Formula & Space group & Method & Cell volume V [Å³] & Number of atoms in the cell \\
\hline
trigonal Li2Ca8O9 & P-3m1 & r2SCAN & 735.3 & 57 \\